Computed values

r2SCAN predicts that half-Heusler YPdBi has a Pugh's ductility index (B/G) of 2.06, a longitudinal sound velocity of 3.98 km s⁻¹, a shear sound velocity of 2.16 km s⁻¹, a v_m of 2.41 km s⁻¹, a Debye temperature of 246 K and a κ_L,min of 0.54 W/(m K). r2SCAN gives La3AgSiS7 (space group P63) a Pugh's ductility index (B/G) of 1.96, a longitudinal sound velocity of 4.90 km s⁻¹, a shear sound velocity of 2.70 km s⁻¹, a v_m of 3.01 km s⁻¹, a Debye temperature of 315 K and a κ_L,min of 0.71 W/(m K). r2SCAN+rVV10 gives TlYSe2 (space group #166) a Pugh's ductility index (B/G) of 1.72, a longitudinal sound velocity of 3.53 km s⁻¹, a shear sound velocity of 2.02 km s⁻¹, a v_m of 2.24 km s⁻¹, a Debye temperature of 219 K and a κ_L,min of 0.45 W/(m K). r2SCAN gives RhAsP (space group P21) a Pugh's ductility index (B/G) of 1.57, a longitudinal sound velocity of 6.51 km s⁻¹, a shear sound velocity of 3.82 km s⁻¹, a v_m of 4.24 km s⁻¹, a Debye temperature of 498 K and a κ_L,min of 1.2 W/(m K). r2SCAN predicts that Co2NiAl4 (space group #166) (remark: metallic, and in good metals electrons carry most of the heat) has a Pugh's ductility index (B/G) of 1.58, a longitudinal sound velocity of 7.43 km s⁻¹, a shear sound velocity of 4.35 km s⁻¹, a v_m of 4.82 km s⁻¹, a Debye temperature of 616 K and a κ_L,min of 1.6 W/(m K). r2SCAN gives La2CoPd3Ge4 (space group #99) (remark: metallic, and in good metals electrons carry most of the heat) a Pugh's ductility index (B/G) of 2.93, a longitudinal sound velocity of 4.58 km s⁻¹, a shear sound velocity of 2.22 km s⁻¹, a v_m of 2.49 km s⁻¹, a Debye temperature of 280 K and a κ_L,min of 0.71 W/(m K). r2SCAN gives ordered Mg1.5Zn4.5Ga (space group #71) (remark: metallic, and in good metals electrons carry most of the heat) a Pugh's ductility index (B/G) of 3.17, a longitudinal sound velocity of 4.15 km s⁻¹, a shear sound velocity of 1.95 km s⁻¹, a v_m of 2.20 km s⁻¹, a Debye temperature of 258 K and a κ_L,min of 0.70 W/(m K). r2SCAN+rVV10 predicts that NbCl4 (space group #12) has a Pugh's ductility index (B/G) of 1.77, a longitudinal sound velocity of 3.24 km s⁻¹, a shear sound velocity of 1.84 km s⁻¹, a v_m of 2.05 km s⁻¹, a Debye temperature of 210 K and a κ_L,min of 0.46 W/(m K). r2SCAN+rVV10 predicts that Sr3AgN (space group #221) (remark: metallic, and in good metals electrons carry most of the heat) has a Pugh's ductility index (B/G) of 1.78, a longitudinal sound velocity of 4.02 km s⁻¹, a shear sound velocity of 2.28 km s⁻¹, a v_m of 2.53 km s⁻¹, a Debye temperature of 248 K and a κ_L,min of 0.52 W/(m K). r2SCAN predicts that MnNiGa2 (space group P4/mmm) (remark: metallic, and in good metals electrons carry most of the heat) has a Pugh's ductility index (B/G) of 2.26, a longitudinal sound velocity of 4.88 km s⁻¹, a shear sound velocity of 2.58 km s⁻¹, a v_m of 2.88 km s⁻¹, a Debye temperature of 366 K and a κ_L,min of 1.0 W/(m K). r2SCAN predicts that Sr2YMg9 (space group #166) (remark: metallic, and in good metals electrons carry most of the heat) has a Pugh's ductility index (B/G) of 1.85, a longitudinal sound velocity of 4.92 km s⁻¹, a shear sound velocity of 2.76 km s⁻¹, a v_m of 3.07 km s⁻¹, a Debye temperature of 301 K and a κ_L,min of 0.63 W/(m K). r2SCAN gives ScMgNb (space group #129) (remark: metallic, and in good metals electrons carry most of the heat) a Pugh's ductility index (B/G) of 1.88, a longitudinal sound velocity of 5.20 km s⁻¹, a shear sound velocity of 2.90 km s⁻¹, a v_m of 3.23 km s⁻¹, a Debye temperature of 345 K and a κ_L,min of 0.79 W/(m K). r2SCAN+U gives Mg14NiCoO16 (space group #47) a Pugh's ductility index (B/G) of 1.32, a longitudinal sound velocity of 9.29 km s⁻¹, a shear sound velocity of 5.71 km s⁻¹, a v_m of 6.30 km s⁻¹, a Debye temperature of 892 K and a κ_L,min of 2.6 W/(m K). r2SCAN gives MgPd4Pt4 (space group I4/mmm) (remark: metallic, and in good metals electrons carry most of the heat) a Pugh's ductility index (B/G) of 2.88, a longitudinal sound velocity of 4.43 km s⁻¹, a shear sound velocity of 2.16 km s⁻¹, a v_m of 2.43 km s⁻¹, a Debye temperature of 292 K and a κ_L,min of 0.80 W/(m K). r2SCAN+rVV10 predicts that C11H15ClN4 (space group #4) has a Pugh's ductility index (B/G) of 3.09, a longitudinal sound velocity of 3.74 km s⁻¹, a shear sound velocity of 1.78 km s⁻¹, a v_m of 2.00 km s⁻¹, a Debye temperature of 281 K and a κ_L,min of 0.90 W/(m K). r2SCAN predicts that LiDyO2 (space group #14) has a Pugh's ductility index (B/G) of 2.29, a longitudinal sound velocity of 5.33 km s⁻¹, a shear sound velocity of 2.80 km s⁻¹, a v_m of 3.13 km s⁻¹, a Debye temperature of 397 K and a κ_L,min of 1.1 W/(m K). r2SCAN predicts that Hf2NiGe (space group #11) (remark: metallic, and in good metals electrons carry most of the heat) has a Pugh's ductility index (B/G) of 1.95, a longitudinal sound velocity of 4.69 km s⁻¹, a shear sound velocity of 2.58 km s⁻¹, a v_m of 2.88 km s⁻¹, a Debye temperature of 331 K and a κ_L,min of 0.82 W/(m K). r2SCAN+rVV10 gives C5H6ClN3O2 (space group #2) a Pugh's ductility index (B/G) of 1.95, a longitudinal sound velocity of 3.87 km s⁻¹, a shear sound velocity of 2.13 km s⁻¹, a v_m of 2.38 km s⁻¹, a Debye temperature of 330 K and a κ_L,min of 0.98 W/(m K). r2SCAN gives ZnPtSbO6 (space group #163) (remark: metallic, and in good metals electrons carry most of the heat) a Pugh's ductility index (B/G) of 2.73, a longitudinal sound velocity of 5.35 km s⁻¹, a shear sound velocity of 2.66 km s⁻¹, a v_m of 2.98 km s⁻¹, a Debye temperature of 396 K and a κ_L,min of 1.2 W/(m K). r2SCAN+rVV10 gives Rb2YBiS4 (space group #10) a Pugh's ductility index (B/G) of 1.69, a longitudinal sound velocity of 4.32 km s⁻¹, a shear sound velocity of 2.48 km s⁻¹, a v_m of 2.76 km s⁻¹, a Debye temperature of 271 K and a κ_L,min of 0.56 W/(m K). r2SCAN predicts that IrZn (space group C2/m) (remark: metallic, and in good metals electrons carry most of the heat) has a Pugh's ductility index (B/G) of 2.53, a longitudinal sound velocity of 4.62 km s⁻¹, a shear sound velocity of 2.35 km s⁻¹, a v_m of 2.63 km s⁻¹, a Debye temperature of 326 K and a κ_L,min of 0.90 W/(m K). r2SCAN+rVV10 gives Y5GaS9 (space group #2) a Pugh's ductility index (B/G) of 1.83, a longitudinal sound velocity of 5.07 km s⁻¹, a shear sound velocity of 2.85 km s⁻¹, a v_m of 3.17 km s⁻¹, a Debye temperature of 322 K and a κ_L,min of 0.70 W/(m K). r2SCAN gives Zr2NiPtCu2In2 (space group #115) (remark: metallic, and in good metals electrons carry most of the heat) a Pugh's ductility index (B/G) of 2.97, a longitudinal sound velocity of 4.64 km s⁻¹, a shear sound velocity of 2.23 km s⁻¹, a v_m of 2.51 km s⁻¹, a Debye temperature of 294 K and a κ_L,min of 0.78 W/(m K). r2SCAN gives La4CuSn8 (space group #25) (remark: metallic, and in good metals electrons carry most of the heat) a Pugh's ductility index (B/G) of 1.80, a longitudinal sound velocity of 3.75 km s⁻¹, a shear sound velocity of 2.12 km s⁻¹, a v_m of 2.36 km s⁻¹, a Debye temperature of 230 K and a κ_L,min of 0.48 W/(m K).